First-principles data

Q: What does r²SCAN give for intermetallic Ba2Al7Sn (P-4m2, No. 115) (cell parameters taken from Ba2Al7Ge)?
A: The mean distance to the nearest neighbour is 2.849 Å and the mean distance from the Sn site to its 4 nearest neighbours is 2.751 Å.

Q: What does HSE06 give for Pb4SnSSe4(110) (C2/m, No. 12) (8.1-Å-thick slab)?
A: The mean distance to the nearest neighbour is 2.763 Å, the distance between the film's outermost nuclei is 7.176 Å and the shortest distance between two atoms is 2.677 Å.

Task: estimate the HSE06 result for LT-TiPtGe (+2.4% (110) biaxial strain, out-of-plane dimension fixed).
Answer: mean distance to the nearest neighbour 2.597 Å, shortest distance from Ge to its first shell of neighbours 2.598 Å and longest distance from Ge to its first shell of neighbours 2.619 Å

Q: What does GGA-PBEsol give for Cd2Sn2S3Te (Cm) (on the lattice of Pb2Sn2S3Te)?
A: The mean distance to the nearest neighbour is 2.653 Å and the mean distance from the Cd site to its 6 nearest neighbours is 2.986 Å.